DFT results

[HSE06 + spin-orbit coupling] As2 Ba2 O2 Zn3 (I4/mmm), free holes: Seebeck coefficient (1e+18 cm⁻³ doping, 600 K) = 556 μV/K, Seebeck coefficient (1e+19 cm⁻³ doping, 600 K) = 362 μV/K, Seebeck coefficient (1e+20 cm⁻³ doping, 600 K) = 191 μV/K, Seebeck coefficient (1e+21 cm⁻³ doping, 600 K) = 73 μV/K
[HSE06 + spin-orbit coupling] B1 Ca1 N1 Pd1 (P4/nmm), free holes: Seebeck coefficient (1e+18 cm⁻³ doping, 600 K) = -26 μV/K, Seebeck coefficient (1e+19 cm⁻³ doping, 600 K) = -14 μV/K, Seebeck coefficient (1e+20 cm⁻³ doping, 600 K) = 87 μV/K, Seebeck coefficient (1e+21 cm⁻³ doping, 600 K) = 78 μV/K
[HSE06 + spin-orbit coupling] lanthanum dioxycarbonate (Ama2), free holes: Seebeck coefficient (1e+18 cm⁻³ doping, 600 K) = 736 μV/K, Seebeck coefficient (1e+19 cm⁻³ doping, 600 K) = 538 μV/K, Seebeck coefficient (1e+20 cm⁻³ doping, 600 K) = 340 μV/K, Seebeck coefficient (1e+21 cm⁻³ doping, 600 K) = 145 μV/K
[r²SCAN + spin-orbit coupling] CaLa2PtO6 (P21/c), holes (remark: The holes are so heavy that they may hop rather than move in bands, which the calculation assumes): Seebeck coefficient (1e+18 cm⁻³ doping, 600 K) = 796 μV/K, Seebeck coefficient (1e+19 cm⁻³ doping, 600 K) = 598 μV/K, Seebeck coefficient (1e+20 cm⁻³ doping, 600 K) = 400 μV/K, Seebeck coefficient (1e+21 cm⁻³ doping, 600 K) = 204 μV/K